Calculations on SnGe4SiN8 (space group No. 12) with rev-vdW-DF2 yield a volume of the conventional unit cell of 298.2 Å³ and a number of formula units Z of 2.

Calculations on Cu2ZnSnO4 (space group No. 12) with r2SCAN+D3(BJ) yield a volume of the conventional unit cell (Z = 2) of 196.3 Å³.

With PBEsol+D3(BJ), we obtain for Ga2AlP3 (space group No. 156) a volume of the conventional unit cell of 120.6 Å³, a number of formula units Z of 1 and a volume per atom of 20.10 Å³.

With PBEsol, we obtain for LaPtSnSi (space group No. 63) a volume of the conventional unit cell (Z = 4) of 352.1 Å³.

Calculations on Mg2HgZnS4 (space group Cm) with MACE-MPA-0 (machine-learned potential) yield a volume of the conventional unit cell of 691.6 Å³, a number of atoms in the cell of 32 and a volume per atom of 21.61 Å³.

Calculations on NH6AsO4 (ammonium dihydrogen arsenate) (space group No. 122) with r2SCAN yield a volume of the conventional unit cell of 440.2 Å³ and a number of atoms in the cell of 48.

Calculations on ZnAl3SnP5 (space group No. 1) with r2SCAN yield a volume of the conventional unit cell (10 atoms) of 213.2 Å³.

With r2SCAN+rVV10, we obtain for SrGe2I6 (space group No. 12) a volume of the conventional unit cell (Z = 2) of 702.8 Å³ and a volume per atom of 39.04 Å³.

With PET-OMat-S (machine-learned potential), we obtain for Ag2Bi2SeS3 (space group No. 166) a volume of the conventional unit cell (hexagonal axes) of 1119 Å³ and a number of formula units Z of 6.

Calculations on Cs4PdSn4 (space group No. 86) with r2SCAN yield a volume of the conventional unit cell of 793.3 Å³ and a number of atoms in the cell of 18.

Calculations on Tl6OSe2 (space group No. 164) with HSE06 yield a volume of the conventional unit cell of 260.8 Å³, a number of formula units Z of 1 and a volume per atom of 28.98 Å³.

Calculations on CdAg3 (space group No. 221) with SOGGA yield a volume of the conventional unit cell of 68.45 Å³, a number of formula units Z of 1 and a volume per atom of 17.11 Å³.

With r2SCAN, we obtain for La2Ti4O11 (space group No. 167) a volume of the conventional unit cell (hexagonal axes) of 1156 Å³ and a number of atoms in the cell of 102.

Calculations on Ba3SrSn4O8 (space group No. 1) with PBEsol yield a volume of the conventional unit cell of 302.0 Å³ and a number of atoms in the cell of 16.

Calculations on KAlP2S6 (space group Fdd2) with r2SCAN+rVV10 yield a volume of the conventional unit cell (Z = 8) of 2042 Å³.

With LDA, we obtain for hcp platinum a volume of the conventional unit cell (2 atoms) of 29.90 Å³.